Simulation summary

stannite-type CdCu2SiTe4, P(Si); r²SCAN+rVV10 with HSE06 band edges; zero-phonon line (ZPL) for electron capture at q = +1 0.67 eV; Franck–Condon shift for electron capture at charge +1 0.12 eV; ⟨ħω⟩ (e⁻ capture, initial q = +1) 17 meV; lower-bound Huang-Rhys factor for capture of an electron by the defect with charge +1 7.0; classical energy barrier to non-radiative electron capture by the defect in charge state +1 0.64 eV; free-to-bound emission peak (radiative electron capture, initial q = +1) 0.55 eV
trigonal Pt2TlSe3 (space group P-3m1, No. 164), V(Se); r²SCAN with HSE06 band edges (remark: further charges may be stable); zero-phonon line for hole capture in charge state -1 0.71 eV; Franck–Condon shift for hole capture at charge -1 0.19 eV; average phonon energy for hole capture in charge state -1 13 meV; lower limit of the Huang-Rhys parameter for hole capture at q = -1 14.4; classical barrier ΔE_b for non-radiative hole capture in the -1 charge state 0.37 eV; luminescence band maximum for radiative capture of a hole by the defect with charge -1 0.53 eV
orthorhombic VScO4 (space group Cmcm, No. 63), Zr(Sc); r²SCAN with HSE06 band edges (remark: further charges may be stable); zero-phonon line for hole capture in charge state 0 3.74 eV; Franck–Condon shift for hole capture at charge 0 0.98 eV; average phonon energy for hole capture in charge state 0 94 meV; lower limit of the Huang-Rhys parameter for hole capture at q = 0 10.5; classical barrier ΔE_b for non-radiative hole capture in the 0 charge state 1.93 eV; luminescence band maximum for radiative capture of a hole by the defect with charge 0 2.75 eV
Ti3O3N2 (space group Cm), Mn on Ti's site, site 2a at 0.73 0 0.89; r²SCAN with HSE06 band edges (remark: further charges may be stable); zero-phonon line (ZPL) for electron capture at q = +1 1.83 eV; Franck–Condon shift for electron capture at charge +1 0.77 eV; ⟨ħω⟩ (e⁻ capture, initial q = +1) 63 meV; lower-bound Huang-Rhys factor for capture of an electron by the defect with charge +1 12.3; free-to-bound emission peak (radiative electron capture, initial q = +1) 1.05 eV
β-TaON (space group P21/c, No. 14), Ta(i); HSE (remark: further charges may be stable); zero-phonon line (ZPL) for electron capture at q = +4 1.61 eV; Franck–Condon shift for electron capture at charge +4 0.46 eV; ⟨ħω⟩ (e⁻ capture, initial q = +4) 71 meV; lower-bound Huang-Rhys factor for capture of an electron by the defect with charge +4 6.5; classical energy barrier to non-radiative electron capture by the defect in charge state +4 0.73 eV; free-to-bound emission peak (radiative electron capture, initial q = +4) 1.15 eV
tetragonal Cu2La2O2TeS (space group P4mm, No. 99), Zr(La), 1b site (0.5, 0.5, 0.27); r²SCAN with HSE06 band edges (remark: further charges may be stable); zero-phonon line for hole capture in charge state 0 1.68 eV; Franck–Condon shift for hole capture at charge 0 0.37 eV; average phonon energy for hole capture in charge state 0 51 meV; luminescence band maximum for radiative capture of a hole by the defect with charge 0 1.31 eV
columbite-type V2ZnO6, vanadium self-interstitial; r²SCAN with HSE06 band edges (remark: further charges may be stable); zero-phonon line for hole capture in charge state +4 2.02 eV; Franck–Condon shift for hole capture at charge +4 0.62 eV; average phonon energy for hole capture in charge state +4 78 meV; lower limit of the Huang-Rhys parameter for hole capture at q = +4 7.9; classical barrier ΔE_b for non-radiative hole capture in the +4 charge state 0.80 eV; luminescence band maximum for radiative capture of a hole by the defect with charge +4 1.40 eV
hexagonal BaGeSi3O9 (space group P-6c2, No. 188), V(O), Wyck. 6k, x/a = 0.41, y/b = 0.26, z/c = 0.25; r²SCAN with HSE06 band edges (remark: further charges may be stable); zero-phonon line (ZPL) for electron capture at q = +1 3.45 eV; Franck–Condon shift for electron capture at charge +1 2.65 eV; ⟨ħω⟩ (e⁻ capture, initial q = +1) 42 meV; lower-bound Huang-Rhys factor for capture of an electron by the defect with charge +1 62.7; classical energy barrier to non-radiative electron capture by the defect in charge state +1 0.06 eV
V2O5 (space group C2/m), interstitial V; r²SCAN+rVV10 with HSE06 band edges (remark: further charges may be stable); zero-phonon line (ZPL) for electron capture at q = +4 1.72 eV; Franck–Condon shift for electron capture at charge +4 0.36 eV; ⟨ħω⟩ (e⁻ capture, initial q = +4) 66 meV; lower-bound Huang-Rhys factor for capture of an electron by the defect with charge +4 5.4; free-to-bound emission peak (radiative electron capture, initial q = +4) 1.36 eV
monoclinic Bi2Sr2O2Se3 (space group C2/m, No. 12), La(Sr); r²SCAN with HSE06 band edges; zero-phonon line for hole capture in charge state -1 1.38 eV; Franck–Condon shift for hole capture at charge -1 0.88 eV; average phonon energy for hole capture in charge state -1 14 meV; lower limit of the Huang-Rhys parameter for hole capture at q = -1 63.1; classical barrier ΔE_b for non-radiative hole capture in the -1 charge state 0.07 eV
tetragonal Zr3SiO8 (space group I-42m, No. 121), Er(Zr), Wyckoff site 2a, x = 0, y = 0, z = 0; r²SCAN with HSE06 band edges; zero-phonon line (ZPL) for electron capture at q = 0 4.93 eV; Franck–Condon shift for electron capture at charge 0 1.00 eV; ⟨ħω⟩ (e⁻ capture, initial q = 0) 58 meV; lower-bound Huang-Rhys factor for capture of an electron by the defect with charge 0 17.2; classical energy barrier to non-radiative electron capture by the defect in charge state 0 3.89 eV; free-to-bound emission peak (radiative electron capture, initial q = 0) 3.93 eV
orthorhombic AuAgBa4O6 (space group Cmcm, No. 63), Ba(Au); r²SCAN with HSE06 band edges (remark: further charges may be stable); zero-phonon line (ZPL) for electron capture at q = 0 1.97 eV; Franck–Condon shift for electron capture at charge 0 0.46 eV; ⟨ħω⟩ (e⁻ capture, initial q = 0) 35 meV; lower-bound Huang-Rhys factor for capture of an electron by the defect with charge 0 13.3; free-to-bound emission peak (radiative electron capture, initial q = 0) 1.51 eV